DFT results

[r2SCAN+rVV10] Y₇PBr₁₂ (R3̄, #148): ΔE_hull = 3 meV per atom, cohesive energy of the solid = 4.55 eV/atom, D_calc = 4.58 g/cc
[r2SCAN+rVV10] SrIn2Se4 (I422): ΔE_hull = 43 meV per atom, cohesive energy of the solid = 3.74 eV/atom, D_calc = 5.20 g/cc
[r2SCAN+rVV10] C₄H₁₀INO (P2₁/c, #14): ΔE_hull = 148 meV per atom, cohesive energy of the solid = 4.02 eV/atom, D_calc = 2.13 g/cc, ΔEf with SOC = -0.291 eV/atom
[r²SCAN] SrAg₂V₄O₁₂ (P4/nbm, #125): ΔE_hull = 0.0 meV per atom, cohesive energy of the solid = 5.51 eV/atom, D_calc = 4.20 g/cc
[r2SCAN+U] K₂CrF₅ (C2/c, #15): ΔE_hull = 23 meV per atom, D_calc = 3.06 g/cc
[r²SCAN] ThMgIr₂H₆ (R3̄m, #166): ΔE_hull = 0.0 meV per atom, cohesive energy of the solid = 4.14 eV/atom, D_calc = 11.19 g/cc, ΔEf with SOC = -0.541 eV/atom
[r²SCAN] La₂CuAlS₅ (Cmc2₁, #36): ΔE_hull = 41 meV per atom, cohesive energy of the solid = 5.14 eV/atom, D_calc = 4.60 g/cc
[r2SCAN+rVV10] Cs2LiErBr6 (R-3m) (remark: 4f levels left out): ΔE_hull = 0.0 meV per atom, D_calc = 4.65 g/cc
[r2SCAN+rVV10] Tl₂AgVSe₄ (Fddd, #70): ΔE_hull = 0.0 meV per atom, cohesive energy of the solid = 3.51 eV/atom, D_calc = 6.68 g/cc, ΔEf with SOC = -0.520 eV/atom
[r2SCAN+rVV10] RbTlCdI4 (P21/m): ΔE_hull = 26 meV per atom, cohesive energy of the solid = 2.47 eV/atom, D_calc = 5.10 g/cc, ΔEf with SOC = -0.954 eV/atom
[r2SCAN+U] Li₂BiPuO₆ (R3̄, #148): ΔE_hull = 85 meV per atom, D_calc = 7.24 g/cc
[r2SCAN+U+rVV10] CrNpCl6 (C2/m): ΔE_hull = 107 meV per atom, D_calc = 4.07 g/cc, ΔEf with SOC = -1.805 eV/atom
[r²SCAN] Sr₂AuN (R3̄m, #166): ΔE_hull = 8 meV per atom, cohesive energy of the solid = 3.69 eV/atom, D_calc = 6.62 g/cc, ΔEf with SOC = -0.715 eV/atom
[r²SCAN] BaFeN₃ (Cmcm, #63): ΔE_hull = 0.0 meV per atom, cohesive energy of the solid = 4.75 eV/atom, D_calc = 5.15 g/cc
[r2SCAN+U] NiCr₃P₆Te₂O₂₄ (P1, #1): ΔE_hull = 92 meV per atom, D_calc = 3.84 g/cc, ΔEf with SOC = -2.107 eV/atom
[r²SCAN] Ba₃Sc₂PuO₉ (P3̄m1, #164): ΔE_hull = 0.0 meV per atom, cohesive energy of the solid = 6.22 eV/atom, D_calc = 6.66 g/cc, ΔEf with SOC = -3.379 eV/atom